{"formula": "FeTaTe3", "sg": "P21/m, monoclinic", "xc": "r2SCAN+rVV10", "density [g/cm³]": 7.69, "energy above competing phases [meV/atom]": -9, "cohesive energy [eV/atom]": 4.46}
{"formula": "LaTh2Sb3", "sg": "P-3m1, trigonal", "xc": "DFT-r2SCAN", "density [g/cm³]": 8.06, "energy above competing phases [meV/atom]": 2, "cohesive energy [eV/atom]": 5.16, "states at Fermi level [per eV per atom]": 0.57}
{"formula": "FeNi3", "sg": "P63/mmc", "xc": "DFT-PBE", "density [g/cm³]": 8.65, "energy above competing phases [meV/atom]": 11, "cohesive energy [eV/atom]": 4.87, "states at Fermi level [per eV per atom]": 0.89}
{"formula": "marshite (CuI)", "xc": "DFT-r2SCAN", "density [g/cm³]": 5.79, "energy above competing phases [meV/atom]": 22, "cohesive energy [eV/atom]": 2.77, "experiment": "density = 5.62 g/cm³ (marshite, 298 K), cohesive energy = 124.6 kcal/mol (298 K)"}
{"formula": "ZrNCl", "sg": "R-3m", "xc": "r2SCAN+rVV10", "density [g/cm³]": 4.50, "cohesive energy [eV/atom]": 6.22}
{"formula": "Ce3Nd2O9", "sg": "I-4m2, tetragonal", "xc": "DFT-r2SCAN", "density [g/cm³]": 6.79, "energy above competing phases [meV/atom]": 57}
{"formula": "ScW4N6", "sg": "P-31m", "xc": "DFT-r2SCAN", "density [g/cm³]": 12.25, "energy above competing phases [meV/atom]": 99, "cohesive energy [eV/atom]": 6.69, "states at Fermi level [per eV per atom]": 0.01}
{"formula": "AgSeS", "sg": "Pmn21, orthorhombic", "xc": "DFT-PBEsol", "density [g/cm³]": 5.80, "states at Fermi level [per eV per atom]": 0.42}
{"formula": "NaMo6S8", "sg": "R-3, rhombohedral", "case": "no spin", "xc": "DFT-r2SCAN", "density [g/cm³]": 5.10, "cohesive energy [eV/atom]": 4.79, "states at Fermi level [per eV per atom]": 0.555}
{"formula": "RuCuAl2", "sg": "P4/mmm", "xc": "DFT-PBEsol", "density [g/cm³]": 6.953, "mean distance to the nearest neighbour [Å]": 2.561, "lattice constant a [Å]": 3.040, "lattice constant c [Å]": 5.648, "mean distance from the Ru site to its 8 nearest neighbours [Å]": 2.550}
{"formula": "Pa2Re", "sg": "R-3m, rhombohedral", "xc": "optB86b-vdW", "density [g/cm³]": 17.12, "energy above competing phases [meV/atom]": 298, "states at Fermi level [per eV per atom]": 1.40}
{"formula": "Ni2Cu2Al", "sg": "I4/mmm, tetragonal", "xc": "DFT-PBEsol", "density [g/cm³]": 8.00, "states at Fermi level [per eV per atom]": 0.36}
{"formula": "MgHfNb2N4", "sg": "P-3m1, trigonal", "xc": "DFT-r2SCAN", "density [g/cm³]": 8.57, "cohesive energy [eV/atom]": 6.50, "states at Fermi level [per eV per atom]": 0.03}
{"formula": "ScNiSi3", "sg": "Cmmm", "xc": "DFT-r2SCAN", "density [g/cm³]": 4.14, "energy above competing phases [meV/atom]": -22, "cohesive energy [eV/atom]": 5.18, "states at Fermi level [per eV per atom]": 0.24, "experiment": "ScNiSi3 (Amm2): density = 4.09 g/cm³ (measured density)"}
{"formula": "CsLiMoO4", "sg": "I-4", "xc": "DFT-r2SCAN", "density [g/cm³]": 3.48, "energy above competing phases [meV/atom]": -22, "cohesive energy [eV/atom]": 5.08}
{"formula": "CoCuGa3", "sg": "P3m1, trigonal", "xc": "DFT-r2SCAN", "density [g/cm³]": 7.89, "cohesive energy [eV/atom]": 3.62, "states at Fermi level [per eV per atom]": 0.248}
{"formula": "K2HfF6", "sg": "P-3, trigonal", "xc": "r2SCAN+rVV10", "density [g/cm³]": 4.51, "energy above competing phases [meV/atom]": 34, "cohesive energy [eV/atom]": 5.26, "experiment": "K2HfF6 (C2/c): density = 4.76 g/cm³"}
{"formula": "AgCu3Cl4", "sg": "C2/m, monoclinic", "xc": "DFT-r2SCAN", "density [g/cm³]": 4.11, "cohesive energy [eV/atom]": 3.01}
{"formula": "Tl2O3", "sg": "Pbcn, orthorhombic", "xc": "DFT-r2SCAN", "density [g/cm³]": 10.83, "energy above competing phases [meV/atom]": 29, "cohesive energy [eV/atom]": 3.29, "states at Fermi level [per eV per atom]": 0.06, "experiment": "Tl2O3 (Ia-3): cohesive energy = 3.12 eV per atom (heats of formation); Tl2O3 (cubic, Ia-3): density = 10.2 g/cm³ (298 K)"}
{"formula": "Mg2Cd3Pb4", "sg": "P4/nmm, tetragonal", "xc": "DFT-r2SCAN", "density [g/cm³]": 8.74, "energy above competing phases [meV/atom]": 34, "cohesive energy [eV/atom]": 2.01, "states at Fermi level [per eV per atom]": 0.39}
{"formula": "YSiI", "sg": "P-3m1, trigonal", "xc": "DFT-PBE", "density [g/cm³]": 4.46, "energy above competing phases [meV/atom]": 4, "cohesive energy [eV/atom]": 4.40, "states at Fermi level [per eV per atom]": 0.27}
{"formula": "CoNi", "sg": "P63/mmc, hexagonal", "xc": "DFT-r2SCAN", "density [g/cm³]": 9.23, "cohesive energy [eV/atom]": 4.67, "states at Fermi level [per eV per atom]": 1.01}
{"formula": "ThSbSe", "sg": "P4/nmm", "xc": "DFT-r2SCAN", "density [g/cm³]": 8.90, "cohesive energy [eV/atom]": 5.12, "states at Fermi level [per eV per atom]": 0.44}
{"formula": "NaAlSiS4", "sg": "I-4", "xc": "DFT-PBE", "density [g/cm³]": 2.02, "cohesive energy [eV/atom]": 4.03}